1. YC (C2/m, #12): r2SCAN+rVV10 theoretical bandgap in the monolayer limit 0.00 eV